Compound & Space group & Theory & Result \\
\hline
Ba2Sr2ZnSc2HfO8Te2 & I-4m2 & r2SCAN & unit cell volume (36 atoms) 640.4 Å³ \\
CuAgIn2S4 & I-4 & PET-OMat-S (machine-learned potential) & unit cell volume 374.4 Å³; number of atoms in the cell 16; volume per atom 23.40 Å³ \\
Pb2HfZrO6 & P1 & HISS & unit cell volume 142.9 Å³; number of formula units Z 1; volume per atom 14.29 Å³ \\
Ti5WSb2 & P-4m2 & PET-OMat-S (machine-learned potential) & unit cell volume 139.1 Å³; number of formula units Z 1 \\